Within DFT (r2SCAN), Al₉MgSc₂ (space group P4/mmm) is found to have a distance to the convex hull of 22 meV atom⁻¹, a cohesive energy Ec of 3.81 eV per atom, an electronic density of states at the Fermi level N(EF) of 0.36 per eV per atom, a γ_bare of 10.2 mJ/(mol K²) and a ρ of 2.88 g/cm^3.

LaMg9Ga3 (space group C2/m) was studied in DFT (r2SCAN), where its distance to the convex hull equals 52 meV atom⁻¹, its cohesive energy Ec equals 2.33 eV per atom, its electronic density of states at the Fermi level N(EF) equals 0.35 per eV per atom, its γ_bare equals 10.7 mJ/(mol K²) and its ρ equals 3.35 g/cm^3.

Zr₄ZnN₂S (space group P-6m2) was studied in DFT (r2SCAN), where its distance to the convex hull equals 88 meV atom⁻¹, its cohesive energy Ec equals 6.05 eV per atom, its electronic density of states at the Fermi level N(EF) equals 0.30 per eV per atom, its γ_bare equals 5.76 mJ/(mol K²) and its ρ equals 6.54 g/cm^3.

Bi₅Au₂Ca₄ (space group P2/m) was studied in r2SCAN+rVV10, where its distance to the convex hull equals 100 meV atom⁻¹, its cohesive energy Ec equals 3.33 eV per atom, its electronic density of states at the Fermi level N(EF) equals 0.38 per eV per atom, its γ_bare equals 9.8 mJ/(mol K²), its ρ equals 8.66 g/cm^3 and its ΔEf with SOC equals -0.675 eV per atom.